Compound	Space group	Case	Functional	Remark	Direction-averaged lattice thermal conductivity κ_lat at room temperature from the HSE06 phonon BTE [W/m·K]	min. principal κ_L (300 K, BTE, HSE06) [W/m·K]	κ_L anisotropy (max/min) at room temperature from the HSE06 phonon BTE
cesium manganese telluride Cs2MnTe2	#72	temperature: 300	Boltzmann equation in the hybrid HSE06	without scattering by spins	0.54	0.37	2.30
lithium nickel manganese oxide LiNiMnO4	#74	temperature: 300	Boltzmann equation in the hybrid HSE06	without scattering by spins	23.18	19.14	1.35